Simulation summary

Calculations on rhombohedral Pd12Ag6Se in R-3 with r2SCAN meta-GGA yield an electron occupation of the 4d subshell per palladium atom of 9.4, a centre of gravity of the occupied Pd 4d states with respect to the Fermi energy of -2.14 eV, an electron occupation of the 4d subshell per silver atom of 9.8, a centre of gravity of the occupied Ag 4d states with respect to the Fermi energy of -4.24 eV, an electron occupation of the 4p subshell per selenium atom of 4.1 and a centre of gravity of the occupied Se 4p states with respect to the Fermi energy of -5.18 eV.

With r2SCAN meta-GGA, we obtain for monoclinic Zr2Ru4Ga3 in C2/m an electron occupation of the 4d subshell per zirconium atom of 2.9, a centre of gravity of the occupied Zr 4d states with respect to the Fermi energy of -2.94 eV, an electron occupation of the 4d subshell per ruthenium atom of 7.4, a centre of gravity of the occupied Ru 4d states with respect to the Fermi energy of -2.56 eV, an electron occupation of the 4s subshell per gallium atom of 1.0 and a centre of gravity of the occupied Ga 4s states with respect to the Fermi energy of -7.51 eV.

Calculations on orthorhombic YRuZn2 in Pnma with r2SCAN meta-GGA yield an electron occupation of the 4d subshell per yttrium atom of 2.3, a centre of gravity of the occupied Y 4d states with respect to the Fermi energy of -2.44 eV, an electron occupation of the 4d subshell per ruthenium atom of 7.9, a centre of gravity of the occupied Ru 4d states with respect to the Fermi energy of -1.92 eV, an electron occupation of the 3d subshell per zinc atom of 9.9 and a centre of gravity of the occupied Zn 3d states with respect to the Fermi energy of -7.24 eV.

Calculations on MgCoSn2V3(PO4)6 in P1 with r2SCAN+U yield an electron occupation of the 3d subshell per vanadium atom of 3.0, a band center ε_3d − E_VBM of occupied V states of -2.93 eV, an electron occupation of the 3p subshell per phosphorus atom of 1.0, a band center ε_3p − E_VBM of occupied P states of -6.59 eV, an electron occupation of the 2p subshell per oxygen atom of 5.0 and a band center ε_2p − E_VBM of occupied O states of -4.42 eV.

Calculations on monoclinic Sm2AlGe6 in C2/m with r2SCAN meta-GGA yield an electron occupation of the 5d subshell per samarium atom of 2.3, a centre of gravity of the occupied Sm 5d states with respect to the Fermi energy of -2.95 eV, an electron occupation of the 3p subshell per aluminum atom of 2.0, a centre of gravity of the occupied Al 3p states with respect to the Fermi energy of -5.19 eV, an electron occupation of the 4s subshell per germanium atom of 1.3 and a centre of gravity of the occupied Ge 4s states with respect to the Fermi energy of -8.99 eV.

Calculations on rhombohedral SrPd(SO4)2 in R-3 with r2SCAN meta-GGA yield an electron occupation of the 4d subshell per palladium atom of 8.4, a band center ε_4d − E_VBM of occupied Pd states of -1.80 eV, an electron occupation of the 3p subshell per sulfur atom of 1.2, a band center ε_3p − E_VBM of occupied S states of -6.98 eV, an electron occupation of the 2p subshell per oxygen atom of 4.9 and a band center ε_2p − E_VBM of occupied O states of -3.77 eV.

Calculations on monoclinic La2Pd6Cu in C2/m with r2SCAN meta-GGA yield an electron occupation of the 3d subshell per copper atom of 9.7 and a centre of gravity of the occupied Cu 3d states with respect to the Fermi energy of -2.42 eV.

With r2SCAN meta-GGA, we obtain for orthorhombic La4IrSn8 in Pmm2 an electron occupation of the 5s subshell per tin atom of 1.4, a centre of gravity of the occupied Sn 5s states with respect to the Fermi energy of -7.03 eV, an electron occupation of the 5p subshell per tin atom of 2.6 and a centre of gravity of the occupied Sn 5p states with respect to the Fermi energy of -2.15 eV.

Calculations on triclinic C14H12BBrF4O2 in P-1 with r2SCAN+rVV10 yield an electron occupation of the 2p subshell per oxygen atom of 4.3, a band center ε_2p − E_VBM of occupied O states of -3.25 eV, an electron occupation of the 4p subshell per bromine atom of 4.3, a band center ε_4p − E_VBM of occupied Br states of -3.80 eV, an electron occupation of the 2p subshell per fluorine atom of 5.6 and a band center ε_2p − E_VBM of occupied F states of -3.27 eV.

Calculations on orthorhombic TiNiRuZn in Pmmm with r2SCAN meta-GGA yield an electron occupation of the 3d subshell per titanium atom of 2.9, a centre of gravity of the occupied Ti 3d states with respect to the Fermi energy of -2.75 eV, an electron occupation of the 3d subshell per nickel atom of 8.9, a centre of gravity of the occupied Ni 3d states with respect to the Fermi energy of -2.16 eV, an electron occupation of the 4d subshell per ruthenium atom of 7.6 and a centre of gravity of the occupied Ru 4d states with respect to the Fermi energy of -2.75 eV.

With r2SCAN meta-GGA, we obtain for tetragonal SrAu5In in I-4m2 an electron occupation of the 5d subshell per gold atom of 9.8, a centre of gravity of the occupied Au 5d states with respect to the Fermi energy of -4.51 eV, an electron occupation of the 5s subshell per indium atom of 1.4, a centre of gravity of the occupied In 5s states with respect to the Fermi energy of -6.20 eV, an electron occupation of the 5p subshell per indium atom of 2.5 and a centre of gravity of the occupied In 5p states with respect to the Fermi energy of -3.88 eV.

With r2SCAN meta-GGA, we obtain for tetragonal Co4PdPt5 in P4/mmm an electron occupation of the 3d subshell per cobalt atom of 7.6, a centre of gravity of the occupied Co 3d states with respect to the Fermi energy of -2.76 eV, an electron occupation of the 4d subshell per palladium atom of 9.3, a centre of gravity of the occupied Pd 4d states with respect to the Fermi energy of -2.68 eV, an electron occupation of the 5d subshell per platinum atom of 9.0 and a centre of gravity of the occupied Pt 5d states with respect to the Fermi energy of -3.66 eV.

Calculations on hexagonal ScCrP in P-62m with r2SCAN meta-GGA yield an electron occupation of the 3d subshell per scandium atom of 2.0, a centre of gravity of the occupied Sc 3d states with respect to the Fermi energy of -2.66 eV, an electron occupation of the 3d subshell per chromium atom of 5.2, a centre of gravity of the occupied Cr 3d states with respect to the Fermi energy of -2.27 eV, an electron occupation of the 3p subshell per phosphorus atom of 3.9 and a centre of gravity of the occupied P 3p states with respect to the Fermi energy of -4.51 eV.

Calculations on G-La2Si2O7 with r2SCAN meta-GGA yield an electron occupation of the 5d subshell per lanthanum atom of 1.1, a band center ε_5d − E_VBM of occupied La states of -2.33 eV, an electron occupation of the 4f subshell per lanthanum atom of 0.2, a band center ε_4f − E_VBM of occupied La states of -1.36 eV, an electron occupation of the 3p subshell per silicon atom of 0.9 and a band center ε_3p − E_VBM of occupied Si states of -3.55 eV.

Calculations on orthorhombic CaLuCuSeS2 in Cmcm with r2SCAN meta-GGA yield an electron occupation of the 5d subshell per lutetium atom of 2.0, an electron occupation of the 4f subshell per lutetium atom of 14, a band center ε_4f − E_VBM of occupied Lu states of -4.77 eV, an electron occupation of the 3d subshell per copper atom of 9.7, a band center ε_3d − E_VBM of occupied Cu states of -2.13 eV and an electron occupation of the 4p subshell per selenium atom of 5.0.

Calculations on triclinic C7H14ClNS2Sn in P-1 with r2SCAN+rVV10 yield an electron occupation of the 3p subshell per chlorine atom of 5.6 and a band center ε_3p − E_VBM of occupied Cl states of -1.53 eV.